{"compound": "Cd2Hg3S2Se3", "space_group": "Cm", "method": "r2SCAN", "shortest distance from S to its first shell of neighbours [Å]": 2.550, "longest distance from S to its first shell of neighbours [Å]": 2.592}